Simulation summary

| Formula | Symmetry | Functional | Result |
|---|---|---|---|
| Ni2SbY5 | I4/mcm | r2SCAN meta-GGA | volume of the conventional unit cell 782.1 Å³; number of formula units Z 4 |
| As2SSeSi2Ti | Pnma | r2SCAN meta-GGA | cell volume (Z = 4) 651.8 Å³; volume per atom 23.28 Å³ |
| Br3Cu2Tl | Cmcm | AM05 | conventional cell volume 656.9 Å³; number of formula units Z 4 |
| Cl3GaMg | R3m | r2SCAN meta-GGA | volume of the conventional unit cell (hexagonal axes) 371.4 Å³; number of formula units Z 3 |
| Zn4P2Se | I-4m2 | r2SCAN meta-GGA | unit-cell volume (14 atoms) 270.6 Å³ |
| TlAl3(BO3)4 | R32 | r2SCAN meta-GGA | unit-cell volume (hexagonal axes) 537.6 Å³; number of atoms in the cell 60; volume per atom 8.960 Å³ |
| Ta7Ti | P2/m | SevenNet-0 (machine-learned potential) | cell volume (Z = 1) 145.3 Å³; volume per atom 18.16 Å³ |
| NaNbO3 | R3c | r2SCAN meta-GGA | conventional cell volume (hexagonal axes, 30 atoms) 358.5 Å³; volume per atom 11.95 Å³ |